Compound  Symmetry  Case  Theory  Remark  Result
BiCl₆LiRb₂  Fm-3m  -  r²SCAN+rVV10  -  E_hull 23 meV per atom; energy of cohesion 3.25 eV per atom; ρ 3.56 g/cm^3; formation energy with SOC -1.831 eV per atom
O₂V(B)  C2/m  -  r²SCAN+rVV10  -  maximum local magnetic moment 1.01 μB; magnetization 0.35 T; absolute DOS spin polarization at EF 100 %; energetic preference for ferromagnetism over the lowest-lying alternative ordering 11.2 meV per magnetic atom
BiLaO₄  C2/c  neutral V_La, La-rich regime  r2SCAN meta-GGA  ends as another defect, in which one Bi atom has moved into the empty site  change in total magnetic moment 1 μB
As₂PPt₄Sr₂  I-4m2  -  r2SCAN meta-GGA  -  average Bader volume per Sr atom 17.0 Å³; average Bader volume per Pt atom 23.2 Å³; average Bader volume per As atom 18.1 Å³; average Bader volume per P atom 16.2 Å³